Calculated properties

Q: What does r2SCAN give for Rh3PtAl4 (space group I4/mmm)?
A: The V/N is 14 Å^3/atom.